Computed values

Calculations on oxygen-site nitrogen in PbUO8Se2 (Pmc21, No. 26) (site 4c at 0.35 0.35 0.61, in the growth that favours it most) with r2SCAN with HSE06 band edges yield a ΔEf(q = +3) with the Fermi energy at the VBM of 0.76 eV, a ΔEf(q = 0) with the Fermi energy at the VBM of 4.20 eV and a ΔEf(q = -1) with the Fermi energy at the VBM of 5.61 eV.

Calculations on a random alloy of AgInTeSe (I-42d) with HSE06 yield a theoretical energy gap of 0.89 eV.

With r2SCAN+rVV10, we obtain for the 121Sb Mössbauer spectrum of Na2AuSb2 (C2/m) a ⟨δ⟩ relative to InSb of -0.38 mm/s.

Calculations on PbAgEr (P-62m, No. 189) with r2SCAN (remark: metallic, and in good metals electrons carry most of the heat) yield a bulk/shear modulus ratio of 2.13, a P-wave velocity VP of 3.33 km/s, a transverse acoustic velocity of 1.79 km/s, an average elastic wave velocity vm of 2.00 km/s, a Debye temperature of 206 K and a minimum lattice thermal conductivity κ_min of 0.46 W/m·K.

Calculations on hole carriers in Hf2ON2 (I4/mmm, No. 139) with r2SCAN + spin-orbit coupling yield a Seebeck coefficient S at T = 900 K and doping concentration 1e+18 cm⁻³ of 777 μV/K, a Seebeck coefficient S at T = 900 K and doping concentration 1e+19 cm⁻³ of 578 μV/K, a Seebeck coefficient S at T = 900 K and doping concentration 1e+20 cm⁻³ of 380 μV/K and a Seebeck coefficient S at T = 900 K and doping concentration 1e+21 cm⁻³ of 183 μV/K.

Calculations on hydrogen at an interstitial site in Ga2TeS2 (I41md, No. 109) (in the growth that favours it most) with r2SCAN+rVV10 with HSE06 band edges yield a ΔEf(q = +1) with the Fermi energy at the VBM of 0.28 eV and a ΔEf(q = -1) with the Fermi energy at the VBM of 3.91 eV.

With r2SCAN, we obtain for Ga2MoO4(SeO3)2 (Pnma) a root-mean-square displacement of gallium atoms along a at 298 K of 0.083 angstrom, a root-mean-square displacement of gallium atoms along b at 298 K of 0.066 angstrom, a r.m.s. amplitude of thermal vibration of Ga along the c-axis at T = 298 K of 0.090 angstrom, a root-mean-square displacement of molybdenum atoms along a at 298 K of 0.081 angstrom, a root-mean-square displacement of molybdenum atoms along b at 298 K of 0.092 angstrom and a r.m.s. amplitude of thermal vibration of Mo along the c-axis at T = 298 K of 0.083 angstrom.

With PBEsol, we obtain for WRuAl (I4mm) (remark: without LO-TO splitting) a highest optical phonon frequency at Γ of 349 cm-1.

With r2SCAN, we obtain for GaSc4N2S (P-6m2, No. 187) a mean imaginary part of the interband dielectric function from 800 to 2500 nm of 16.

With r2SCAN0, we obtain for WCaO4 (Cmcm, No. 63) an optical dielectric constant of 2.97, a frequency of the lowest Γ-point optical mode of 39 cm-1 and a max. Gamma-point phonon frequency (incl. LO/TO splitting) of 1006 cm-1. When WCaO4 (I41/a) is measured, the electronic permittivity is 3.5 (single crystal, along c).

With r2SCAN, we obtain for In3ZrHf2 (Cmmm, No. 65) a lightness in the CIE L*a*b* color space of 74, an a* of 1, a colour coordinate b* of 3 and a C* value in CIELAB color space of 3.

Calculations on WTaNaN4 (Pmn21, No. 31) with r2SCAN+rVV10 yield a theoretical density of 7.30 g/cm3, an energy relative to competing phases of 80 meV per atom and a cohesive energy (E_coh) of 6.10 eV per atom.

With r2SCAN+rVV10, we obtain for C18H32N8O2 (P-1, No. 2) an electric field gradient (EFG) Vzz at oxygen nuclei of -18.2 ×10²¹ V/m², an EFG asymmetry parameter η at the O site of 0.22, a magnitude of CQ(O) of 11.3 MHz and a highest NQR transition frequency for O of 3.36 MHz.

Calculations on PdCaBaO3 (C2/m, No. 12) with r2SCAN yield a low-frequency dielectric constant of 16.4.

Calculations on Bi2ZnCaBa (Cmc21, No. 36) with r2SCAN+rVV10 yield a first moment of the normalized barium partial phonon density of states of 76 cm-1, a first moment of the normalized calcium partial phonon density of states of 162 cm-1, a first moment of the normalized zinc partial phonon density of states of 113 cm-1 and a first moment of the normalized bismuth partial phonon density of states of 75 cm-1.

With HSE06, we obtain for MgCuRhSc (F-43m, No. 216) a frequency of the lowest Γ-point optical mode (negative values denote imaginary frequencies) of 111.9 cm-1.

Calculations on Fe3Ta2La (101) (P4/mmm, No. 123) (11.6 Å film) with PET-OMat-S (machine-learned potential) yield a surface energy σ of 1.96 J m⁻².

Calculations on AuPt4Ca2Ge3 (P-4m2, No. 115) with r2SCAN yield a bare Drude plasma energy of 4.50 eV, a minimum unscreened plasma energy over polarizations of 3.56 eV, a lowest bulk plasmon energy of 14.19 eV, a localised surface plasmon Q factor (−ε1/ε2) for 633 nm light of 0.53, an absorptance averaged over the solar spectrum in the opaque limit of 38 % and a light transmittance τv of a 10 nm layer of 37 %.

With r2SCAN, we obtain for Al3CuSc2YGe2 (Amm2, No. 38) a mean imaginary part of the interband dielectric function from 800 to 2500 nm of 25.

With r2SCAN+rVV10, we obtain for C11H12ClFN2O2 (P-1, No. 2) a shear elastic modulus of 6.6 GPa, a Young's modulus of 17.2 GPa, a Poisson's coefficient ν of 0.29, a theoretical density of 1.59 g/cm3, a K of 12.3 GPa and an elastic anisotropy (universal index) of 7.8.

With HSE06, we obtain for InOsMoLi (F-43m, No. 216) a frequency of the lowest Γ-point optical mode (negative values denote imaginary frequencies) of 142.4 cm-1.

With r2SCAN+rVV10, we obtain for Ta2ZrC3 (Immm, No. 71) a V/N of 11.6 Å^3/atom.

Calculations on AuPt2IrBa8 (Cmmm, No. 65) with r2SCAN yield a position of the reflectivity dip of 440 nm and a minimum reflectance of the dip of 24 %.

With HSE06, we obtain for Y2MnO8As (I-4m2, No. 119) a largest magnitude of the magnetisation integrated over one Mn-centred atomic sphere of 1.55 μB.

Calculations on TiAlSrNaO5 (C2, No. 5) with r2SCAN yield a bulk modulus K of 111 GPa.

Calculations on TaCrO4 (P2/c, No. 13) with r2SCAN+U yield an average Bader charge of Cr of 1.94 e, an average Bader charge of Ta of 3.03 e and an average Bader charge of O of -1.24 e.

Calculations on Sr6YMnB6O18 (P-1, No. 2) with r2SCAN+U yield a spin splitting between the valence band edges of 0.78 eV and an opposite-spin conduction band edge above the CBM of 2.03 eV.

Calculations on AgYSrF6 (P-31c, No. 163) with r2SCAN yield a me* (∥ ab) of 0.63 m₀ and a conduction-band effective mass along c of 0.69 m₀.

Calculations on Sc2Li2SiS6 (Cc, No. 9) with r2SCAN yield an E_form of -1.60 eV per atom.

With r2SCAN+rVV10, we obtain for I41/amd Sn(100) on P-3m1 Ti2O(10-10) a work of separation of 3.27 J m⁻², a closest atomic contact across the interface of 2.67 angstrom and a contact potential difference of 0.359 eV.

With r2SCAN, we obtain for AcZnCsF6 (Imma, No. 74) an E_form of -3.50 eV per atom.

With r2SCAN, we obtain for Mg3Pd4Al7 (C2/m) a single-crystal elastic constant C11 of 116 GPa, a single-crystal elastic constant C12 of 92.3 GPa, a single-crystal elastic constant C13 of 84.2 GPa, a single-crystal elastic constant C22 of 129 GPa, a single-crystal elastic constant C23 of 86.5 GPa and a single-crystal elastic constant C33 of 132 GPa.